Computed values

crystal & symmetry & case & functional & result \\
\hline
Sc₂Hf₃Zn₂ & R3m & - & r2SCAN meta-GGA & permittivity at 633 nm (ε1) 3.6; permittivity at 633 nm (ε2) 25 \\
BiTeCl & P63mc & - & HSE06 hybrid DFT & volume 36 Å³ per atom \\
MnCrVSe₄ & Cm & temp. 300 K & r2SCAN meta-GGA & frequency below which heat is carried (50%) 55 cm-1; frequency below which heat is carried (90%) 119 cm-1 \\
Co₂PdSe₄ & Fd-3m & - & r2SCAN meta-GGA & absorption of a small sphere in water (400 to 700 nm) 16 μm²/μm³; absorption of a small sphere in water (700 to 1350 nm) 7.1 μm²/μm³ \\
Rb2CrF5 & P4/mmm & +3% biaxial strain in the (001) plane & PBEsol+U & net moment 0.0 μB per atom \\
CaIrIn₄ & Cmcm & - & r2SCAN meta-GGA & reflectance (450 nm) 58 %; reflectance (550 nm) 61 %; reflectance (633 nm) 61 %; reflectance (650 nm) 62 % \\
HgGaF₅ & C2/c & - & r2SCAN+rVV10 & density 6.49 g/cm³; energy above competing phases 41 meV/atom; cohesive energy 3.53 eV/atom \\
CaZn₁₀In & Pmmm & - & r2SCAN meta-GGA & bulk modulus 69 GPa \\